DFT results

CoVSe4 (Cm) | r2SCAN+rVV10 | computed electronic band gap 0.00 eV
Lu8CoIn3 (P63mc) | DFT-r2SCAN | cell volume per atom 24.9 Å³ per atom
Ti2Co2Ga (Immm) | DFT-r2SCAN | rigidity modulus 56.8 GPa | Young's modulus 153 GPa | lateral contraction ratio ν 0.35 | calculated density 6.97 g/cm³ | bulk modulus of elasticity 171 GPa | AU 1.5
Mg2HgZnSe4 (I-42m) | r2SCAN + SOC | σa/τ (undoped, 900 K) 0.00041 ×10¹⁸ per Ω m s | ratio of c-axis electrical conductivity to relaxation time at 900 K without doping 0.00033 ×10¹⁸ per Ω m s
Ba2RuO2Se2 (C2/m) | DFT-r2SCAN | average phonon frequency of the Ba atoms 99 cm-1 | average phonon frequency of the Ru atoms 180 cm-1 | average phonon frequency of the O atoms 378 cm-1 | average phonon frequency of the Se atoms 132 cm-1
Y6P2Te3Se (C2/m) | r2SCAN+rVV10 | computed band-gap energy (incl. SOC) 0.00 eV
Mg2PbN (P63/mmc) | DFT-r2SCAN | magnetic moment per atom 0.00 μB/atom
Ba2Sc2O5 (Ima2) | DFT-r2SCAN | Ps 3.7 μC cm⁻² | upper limit of the energy barrier to polarisation reversal 12.4 meV/atom | potential-well depth of the polar phase (upper limit) 12.4 meV/atom | upper limit on the intrinsic ferroelectric switching field Esw 50.1 MV/cm | E_nonpolar − E_polar 12.4 meV/atom
rock salt yttrium monotelluride (Fm-3m), (1 1 0) face, outermost layer half a layer of YTe, subsurface YTe | r2SCAN+rVV10 | mean of the two principal surface stresses (tension positive) 1.1 N/m
Rb3Sc2HfTe6 (C2/m) | r2SCAN+rVV10 | cell volume per atom 33.0 Å³ per atom
Rb2Hf3OF12 (R-3m) | DFT-r2SCAN | F_vib(50 K) 51 meV/atom | F_vib(100 K) 48 meV/atom | F_vib(200 K) 35 meV/atom | F_vib(298 K) 13 meV/atom | F_vib(600 K) -93 meV/atom | F_vib(1000 K) -290 meV/atom
AgAu2Sn3 (Pnma) | DFT-r2SCAN | average Ag Bader charge -0.11 e | average Au Bader charge -0.80 e | average Sn Bader charge 0.57 e